spinel mercury thiochromite
functional: PBE
magnetic moment: 6.00 μB per formula unit

LaAg₂Zn₃ (#191)
functional: r2SCAN
net magnetic moment: 0.00 μB/formula unit

Ti₂MnCu₂Zn₂ (#139)
functional: r2SCAN
remark: the magnetic order is undecided
net moment per formula unit: 0.00 μB

Sr₂RhSbO₆ (#14)
functional: r2SCAN+rVV10
total magnetic moment per formula unit: 0.00 μB

PbTi₂O₆ (#60)
functional: r2SCAN
magnetic moment: 0.00 μB/formula unit

Pb3GeO4 (I-43m)
functional: r2SCAN
magnetic moment: 0.00 μB per formula unit

CsCl-type CoFe
functional: PBEsol
net moment per formula unit: 4.47 μB

silver metagermanate (#19)
functional: HSE06
magnetic moment per formula unit: 0.00 μB

PbHo₃Te₂ (#71)
functional: r2SCAN+rVV10
remark: 4f moments left out
total magnetic moment per formula unit: 0.00 μB

Sn₃W(PO₄)₆ (#146)
functional: r2SCAN+rVV10
total magnetic moment: 0.00 μB/formula unit

Cs₂Pb₂Si₄O₁₁ (#2)
functional: r2SCAN
total spin moment: 0.00 μB/formula unit

LiBa(CO₃)F (#174)
functional: r2SCAN+rVV10
magnetic moment per formula unit: 0.00 μB